Calculated properties

Q: What does r2SCAN+rVV10 give for SnAs2Te4 (R-3m) (remark: without LO-TO splitting)?
A: The ω_max(Γ) is 192 cm-1.

Q: What does GGA-PBEsol give for ordered W0.5Mo0.5Si0.5Ge1.5 (Cm) (remark: without LO-TO splitting)?
A: The ω_max(Γ) is 349 cm-1.

Q: What does GGA-PBEsol give for HfW2VC4 (P4/mmm) (remark: without LO-TO splitting)?
A: The ω_max(Γ) is 746 cm-1.

Task: estimate the GGA-PBEsol result for CeIrPt (Imma) (remark: without LO-TO splitting).
Answer: ω_max(Γ) 235 cm-1

Q: What does r²SCAN give for ZrTa3Cr8 (P-4m2) (remark: without LO-TO splitting)?
A: The ω_max(Γ) is 402 cm-1.

Task: estimate the GGA-PBEsol result for ordered Hg0.25Zn0.75S0.75Te0.25 (R3m) (under uniaxial strain of -1.6% in the [1-100] direction) (remark: doubtful: the cells may differ in a second way, such as a distortion that only some of them made, so their differences needn't come from the stated change; without LO-TO splitting).
Answer: ω_max(Γ) 323 cm-1

Q: What does PBEsol+U give for BaV8O16 (P-1) (remark: without LO-TO splitting)?
A: The ω_max(Γ) is 714 cm-1.

Task: estimate the GGA-PBEsol result for NiPbBr6 (R-3) (remark: without LO-TO splitting).
Answer: ω_max(Γ) 263 cm-1

Task: estimate the r2SCAN+rVV10 result for lithium tellurite (Li2TeO3) (C2/c) (remark: without LO-TO splitting).
Answer: ω_max(Γ) 802 cm-1

Task: estimate the r2SCAN+U result for CaVSb2O8 (Cmmm) (remark: without LO-TO splitting).
Answer: ω_max(Γ) 783 cm-1

Task: estimate the GGA-PBEsol result for YInSe2 (R3m) (remark: without LO-TO splitting).
Answer: ω_max(Γ) 197 cm-1

Task: estimate the r²SCAN result for Ti2Pt2GeC (R3m) (remark: without LO-TO splitting).
Answer: ω_max(Γ) 348 cm-1

Q: What does r²SCAN give for Ba4La2Ti3Nb2O18 (R-3m) (remark: has imaginary modes; without LO-TO splitting)?
A: The ω_max(Γ) is 836 cm-1.